| crystal | symmetry | method | band gap by PBE0 [eV] |
|---|---|---|---|
| NaTl2LuF6 | C2/m | PBE0 | 6.24 |